DFT results

| Crystal | Case | Functional | Remark | ⟨d⟩ from the Mg site to its 12 NNs [angstrom] |
|---|---|---|---|---|
| MgC12 | ultrathin sheet | r2SCAN | doubtful: two programs disagree under PBEsol | 2.353 |